DFT results

crystal; symmetry; system; theory; remark; result
Rb2UWSb2O12; C2/m; -; r²SCAN; -; "D_calc 5.89 g/cm³; energy above the lowest-energy combination of other phases 7 meV per atom; E_coh 5.27 eV/atom"
Pu4YO10; I4/m, no. 87; -; r²SCAN; -; calculated fundamental gap including spin–orbit effects 0.00 eV
SnCrCuS4; Imma, no. 74; -; r²SCAN+SOC; -; "magnetocrystalline anisotropy energy per unit volume 0.044 MJ/m³; magnetocrystalline anisotropy energy 0.036 meV per magnetic atom"
RhCr2N; P-6m2, no. 187; -; r²SCAN; -; "Vzz at the N nucleus -0.88 ×10²¹ V/m²; EFG asymmetry parameter η at the N site 0.58; magnitude of the N quadrupole coupling constant 0.433 MHz; highest zero-field quadrupole resonance frequency of the N nuclei 0.387 MHz"
MnZnF6; P-31c, no. 163; at 300 K; r²SCAN+U; -; "single-grain lattice thermal conductivity κl (a axis, 100 nm grain) 3.2 W/(m K); lattice contribution to the thermal conductivity along b within one grain of size 100 nm 3.2 W/(m K); c-axis lattice thermal conductivity of a single 100 nm grain 4.6 W/(m K)"
FeHf2B2; Cmmm, no. 65; -; r²SCAN; -; "Vzz at the B nucleus -0.15 ×10²¹ V/m²; EFG asymmetry parameter η at the B site 0.21; magnitude of the B quadrupole coupling constant 0.152 MHz; highest zero-field quadrupole resonance frequency of the B nuclei 0.077 MHz"
Ga4ZnAu; P222, no. 16; -; r²SCAN; -; "number of electrons in occupied 4p states per Ga atom 2.1; band center ε_4p − EF of occupied Ga states -4.16 eV"
LaFe2Si; R-3m; -; HISS; doubtful; lowest zone-center optical phonon frequency (negative if imaginary) 68.43 cm^-1
Fe3MoSc2; P63/mmc, no. 194; -; r²SCAN; -; magnetic moment 0.0 μ_B/atom
NbTlOCl4; Pbca, no. 61; -; r²SCAN+rVV10; -; "Vzz at the Tl nucleus 5.06 ×10²¹ V/m²; EFG asymmetry parameter η at the Tl site 0.91; Vzz at the Nb nucleus -15.3 ×10²¹ V/m²; EFG asymmetry parameter η at the Nb site 0.11; magnitude of the Nb quadrupole coupling constant 119 MHz; highest zero-field quadrupole resonance frequency of the Nb nuclei 19.7 MHz"
Nb2SrO6; C2/m, no. 12; inner-shell 1s electrons of O atoms; HSE06; -; BE relative to the VBM 526.25 eV
GaVNi2; I4/mmm, no. 139; -; r²SCAN; -; formation energy -0.3 eV/atom